Calculations on MgAl₂Se₂S₂ (C2, monoclinic) with PET-OMat-S+D3(BJ) (machine-learned potential) yield a transverse speed of sound in a polycrystal of 2.608 km/s and an elastic Debye temperature of 305.8 K.